First-principles data

We ran r²SCAN on B₉Fe₇₆Si₁₃Zr₂ glass (remark: a learned potential made the glass) and found that its harmonic heat capacity (100 K) is 0.240 J/(g K), its harmonic heat capacity (150 K) is 0.338 J/(g K), its harmonic heat capacity (200 K) is 0.394 J/(g K), its harmonic heat capacity (250 K) is 0.427 J/(g K), its harmonic heat capacity (300 K) is 0.448 J/(g K) and its harmonic heat capacity (400 K) is 0.472 J/(g K).
We ran r2SCAN+rVV10 on amorphous Ta₀.₅₈Ge₀.₃Zr₀.₁₂O₂.₂₉ (remark: a learned potential made the glass) and found that its harmonic heat capacity (500 K) is 0.410 J/(g K) and its harmonic heat capacity (600 K) is 0.426 J/(g K).
We ran r2SCAN+rVV10 on amorphous Si₀.₈₆Ge₀.₁₄O₂ (remark: a learned potential made the glass) and found that its harmonic heat capacity (500 K) is 0.890 J/(g K) and its harmonic heat capacity (600 K) is 0.948 J/(g K).
We ran r²SCAN on Ni₄₉Ta₅₁ glass (remark: a learned potential made the glass) and found that its harmonic heat capacity (500 K) is 0.202 J/(g K) and its harmonic heat capacity (600 K) is 0.203 J/(g K).
When B₁₄Fe₇₉W₇ glass is calculated with r²SCAN (remark: a learned potential made the glass), the harmonic heat capacity (500 K) is 0.406 J/(g K) and the harmonic heat capacity (600 K) is 0.412 J/(g K).
We ran r²SCAN on amorphous Fe76B16Zr8 (remark: a learned potential made the glass) and found that its harmonic heat capacity (100 K) is 0.231 J/(g K), its harmonic heat capacity (150 K) is 0.320 J/(g K), its harmonic heat capacity (200 K) is 0.371 J/(g K), its harmonic heat capacity (250 K) is 0.403 J/(g K), its harmonic heat capacity (300 K) is 0.423 J/(g K) and its harmonic heat capacity (400 K) is 0.447 J/(g K).
We ran r2SCAN+rVV10 on amorphous SiBOxNy (Si:B = 76:24, O:N = 88:12) (remark: a learned potential made the glass; the cells have voids) and found that its harmonic heat capacity (100 K) is 0.257 J/(g K), its harmonic heat capacity (150 K) is 0.409 J/(g K), its harmonic heat capacity (200 K) is 0.541 J/(g K), its harmonic heat capacity (250 K) is 0.655 J/(g K), its harmonic heat capacity (300 K) is 0.753 J/(g K) and its harmonic heat capacity (400 K) is 0.906 J/(g K).
We ran r²SCAN on B₁₀Co₁₄Fe₇₆ glass (remark: a learned potential made the glass; some cells are partly ordered) and found that its harmonic heat capacity (500 K) is 0.460 J/(g K) and its harmonic heat capacity (600 K) is 0.466 J/(g K).
We ran r2SCAN+rVV10 on amorphous Ti₀.₅₂La₀.₄₈O₁.₇₆ (remark: a learned potential made the glass) and found that its harmonic heat capacity (100 K) is 0.195 J/(g K), its harmonic heat capacity (150 K) is 0.288 J/(g K), its harmonic heat capacity (200 K) is 0.358 J/(g K), its harmonic heat capacity (250 K) is 0.409 J/(g K), its harmonic heat capacity (300 K) is 0.446 J/(g K) and its harmonic heat capacity (400 K) is 0.492 J/(g K).
We ran r2SCAN+rVV10 on amorphous Si–C–H (26 at.% Si, 56 at.% C and 18 at.% H, 2.434 g/cc) (remark: a learned potential made the glass) and found that its harmonic heat capacity (500 K) is 1.18 J/(g K) and its harmonic heat capacity (600 K) is 1.29 J/(g K).